Calculated properties

At the r²SCAN level, Zr on ZnTe(110) shows an interface energy of -0.15 J/m².